Calculated properties

[PET-OMat-S (machine-learned potential)] tetragonal CaMgLi intermetallic (I4mm): lowest optical phonon at the zone centre (negative if imaginary) = 148.0 cm⁻¹
[PET-OMat-S (machine-learned potential)] rhombohedral MnRu4Ga3 intermetallic (R-3m) (remark: not the ground state): lowest optical phonon at the zone centre (negative if imaginary) = 109.5 cm⁻¹